DFT results

Compound  Symmetry  Functional  Shear modulus [GPa]  Young's modulus [GPa]  Poisson ratio  Density [g/cm³]  Hydrostatic bulk modulus [GPa]  Universal anisotropy index
Ca2 Ge3 Ni1  Fmmm, #69  r²SCAN  43.0  106  0.23  4.68  61.4  0.70
gamma-ZrNiH3  -  r²SCAN  73.5  191  0.30  6.45  160  0.37